Crystal  Symmetry  Case  Method  Remark  Surface ionization potential (IP) [eV]  experiment
Y₃VO₆(213̄1) surface  R3̄, rhombohedral  -  DFT (r2SCAN)  -  3.3  -
beta-GaS  P63/mmc  (0001) surface  r²SCAN+rVV10  -  6.2  GaS (P63/mmc): surface ionisation energy = 6.5 eV
Sc7BCl12  R3  (11-20) surface, ending in Cl over Cl and Cl, from the bulk band edges  hybrid DFT (HSE06)  -  4.4  -
MnSnSb₂O₈(010) surface  Cmmm, orthorhombic  slab thickness = 6.8 Å  hybrid DFT (HSE06)  not the ground state  6.9  -
Mg₂C₃(201̄) surface  C2/m, monoclinic  terminated by C over Mg, C and Mg, from the bulk band edges  hybrid DFT (HSE06)  -  4.4  -
IrPTe(001) surface  P2₁3, cubic  slab thickness = 12.0 Å  DFT (PBEsol)  -  4.9  -
TaNbO5  P21/m  (010) surface, 9.6 Å film  DFT (PBEsol)  -  6.2  -
Cs₂HgAsI₆(111) surface  Fm3̄m, cubic  -  r²SCAN+rVV10  -  5.6  -
(NH₄)₂PaF₇(100) surface  P2₁/c, monoclinic  terminated by a half layer of H₂F₂ over H, from the bulk band edges  r²SCAN+rVV10  -  8.4  -
Lu2ZrO5  Cmcm  (110) surface  DFT (r2SCAN)  -  5.7  -
Ca₂MgSb₂(010) surface  Cmc2₁, orthorhombic  terminated by Ca over Sb, from the bulk band edges  r²SCAN+rVV10  -  3.5  -